Simulation summary

Within DFT-PBE, WAl12 (Im-3) is found to have a volume of the conventional unit cell (Z = 2) of 436.4 Å³.

Hf3Pb (No. 63) was studied in hybrid DFT (HSE06), where its cell volume (Z = 4) equals 355.3 Å³.

Within DFT-PBEsol, AgBSe2 (No. 15) is found to have a unit cell volume (16 atoms) of 289.9 Å³.

Within r²SCAN+D3(BJ), CdZn7S8 (No. 156) is found to have a unit cell volume of 319.0 Å³ and a number of formula units Z of 1.

In2Ga3AlN6 (No. 156) was studied in PET-OMat-S (machine-learned potential), where its unit-cell volume equals 127.6 Å³, its number of atoms in the cell equals 12 and its volume per atom equals 10.63 Å³.

Within rev-vdW-DF2, MgTlInSnS4 (No. 23) is found to have a unit cell volume (16 atoms) of 397.9 Å³ and a volume per atom of 24.87 Å³.

Within DFT-PBE, rocksalt CdO is found to have a cell volume of 109.4 Å³ and a number of atoms in the cell of 8.

SO2 (No. 15) was studied in optPBE-vdW, where its cell volume (12 atoms) equals 170.7 Å³.

MgPS3F (No. 148) was studied in r²SCAN+rVV10, where its cell volume V (hexagonal axes, Z = 6) equals 740.2 Å³ and its volume per atom equals 20.56 Å³.

WPt (No. 51) was studied in DFT-PBEsol, where its unit cell volume equals 60.22 Å³ and its number of formula units Z equals 2.

ScAl2InO6 (No. 8) was studied in MACE-MPA-0 (machine-learned potential), where its unit-cell volume (20 atoms) equals 227.3 Å³ and its volume per atom equals 11.36 Å³.

Sc2OsAl (No. 123) was studied in DFT (r2SCAN), where its volume of the conventional unit cell (Z = 1) equals 71.68 Å³.

BaReN3 (No. 63) was studied in SevenNet-l3i5 (machine-learned potential), where its cell volume V (Z = 4) equals 331.3 Å³.

Within DFT (r2SCAN), Nb2Rh2B3 (No. 147) is found to have a unit-cell volume (Z = 3) of 241.1 Å³.

Within DFT (r2SCAN), Zr3CuGa3 (C2/m) is found to have a cell volume V of 505.1 Å³ and a number of atoms in the cell of 28.

Within DFT-PBE, U7N6Te4 (No. 139) is found to have a unit cell volume (Z = 2) of 681.4 Å³ and a volume per atom of 20.04 Å³.